DFT results

formula & space group & experiment & method & result \\
\hline
Y3Au2 & P4/mbm, #127 & - & r2SCAN & formation energy relative to the convex hull 48 meV per atom; atomization energy per atom 4.60 eV/atom; N(EF) 1.25 per eV per atom; γ_band 14.75 mJ/(mol K²); ρ_calc 8.68 g/cm3; formation energy with SOC -0.801 eV/atom \\
Y3MgPd12 & P4/mmm, #123 & - & r2SCAN & formation energy relative to the convex hull 11 meV per atom; atomization energy per atom 4.72 eV/atom; N(EF) 0.65 per eV per atom; γ_band 24.5 mJ/(mol K²); ρ_calc 9.75 g/cm3 \\
211 MAX phase Ta2AlC & - & Sommerfeld coefficient = 7.08 mJ/(mol K²) (211 MAX phase, low-temperature heat capacity), density = 11.82 g/cm³ (theoretical density from lattice parameters) & r2SCAN & formation energy relative to the convex hull 5 meV per atom; atomization energy per atom 7.37 eV/atom; N(EF) 0.31 per eV per atom; γ_band 2.96 mJ/(mol K²); ρ_calc 11.67 g/cm3; formation energy with SOC -0.597 eV/atom \\
Ti2Ni9Ge & P4/mmm & - & r2SCAN & formation energy relative to the convex hull 2 meV per atom; atomization energy per atom 4.98 eV/atom; N(EF) 0.20 per eV per atom; γ_band 5.5 mJ/(mol K²); ρ_calc 8.56 g/cm3 \\
Sc3Ag3Ge2Si & P-62m & - & r2SCAN & formation energy relative to the convex hull 0.0 meV per atom; atomization energy per atom 4.27 eV/atom; N(EF) 0.15 per eV per atom; γ_band 3.15 mJ/(mol K²); ρ_calc 6.45 g/cm3 \\
Zr5Fe4Ir & P4/mmm, #123 & - & r2SCAN & formation energy relative to the convex hull 127 meV per atom; atomization energy per atom 5.65 eV/atom; N(EF) 0.73 per eV per atom; γ_band 17.3 mJ/(mol K²); ρ_calc 8.57 g/cm3; formation energy with SOC -0.222 eV/atom \\
Ru2ZnSi & Fm-3m, #225 & - & r2SCAN & formation energy relative to the convex hull 39 meV per atom; atomization energy per atom 5.05 eV/atom; N(EF) 0.82 per eV per atom; γ_band 7.68 mJ/(mol K²); ρ_calc 9.65 g/cm3 \\
LaMg2Ir2 & I4/mmm, #139 & - & r2SCAN & formation energy relative to the convex hull 49 meV per atom; atomization energy per atom 4.84 eV/atom; N(EF) 0.40 per eV per atom; γ_band 4.65 mJ/(mol K²); ρ_calc 9.18 g/cm3; formation energy with SOC -0.497 eV/atom \\
CaLa2Au & P4mm, #99 & - & r2SCAN & formation energy relative to the convex hull 77 meV per atom; atomization energy per atom 3.75 eV/atom; N(EF) 0.91 per eV per atom; γ_band 8.56 mJ/(mol K²); ρ_calc 6.61 g/cm3; formation energy with SOC -0.415 eV/atom \\
MgCo2B6 & Immm, #71 & - & r2SCAN & formation energy relative to the convex hull 71 meV per atom; atomization energy per atom 5.53 eV/atom; N(EF) 0.19 per eV per atom; γ_band 3.96 mJ/(mol K²); ρ_calc 4.58 g/cm3 \\
Sc2VRu3 & Cmmm, #65 & - & r2SCAN & formation energy relative to the convex hull 0.0 meV per atom; atomization energy per atom 5.82 eV/atom; N(EF) 0.31 per eV per atom; γ_band 4.32 mJ/(mol K²); ρ_calc 8.06 g/cm3 \\
Y5CN4 & R-3m, #166 & - & r2SCAN & formation energy relative to the convex hull 93 meV per atom; atomization energy per atom 6.30 eV/atom; N(EF) 0.16 per eV per atom; γ_band 3.7 mJ/(mol K²); ρ_calc 5.66 g/cm3 \\
Li4Ba3Sn8 & C2/m, #12 & - & r2SCAN & formation energy relative to the convex hull 0.0 meV per atom; atomization energy per atom 3.16 eV/atom; N(EF) 0.14 per eV per atom; γ_band 4.8 mJ/(mol K²); ρ_calc 5.39 g/cm3; formation energy with SOC -0.591 eV/atom \\
HfZrRhZn & P4mm, #99 & - & r2SCAN & formation energy relative to the convex hull 81 meV per atom; atomization energy per atom 5.29 eV/atom; N(EF) 0.57 per eV per atom; γ_band 5.36 mJ/(mol K²); ρ_calc 10.24 g/cm3; formation energy with SOC -0.556 eV/atom \\
SrZr2F11 & Ibam, #72 & - & r2SCAN & formation energy relative to the convex hull 96 meV per atom; atomization energy per atom 5.36 eV/atom; N(EF) 0.73 per eV per atom; γ_band 24.1 mJ/(mol K²); ρ_calc 3.48 g/cm3 \\
Zr2As & P-62m & - & r2SCAN & formation energy relative to the convex hull 46 meV per atom; atomization energy per atom 5.75 eV/atom; N(EF) 0.73 per eV per atom; γ_band 5.13 mJ/(mol K²); ρ_calc 7.16 g/cm3 \\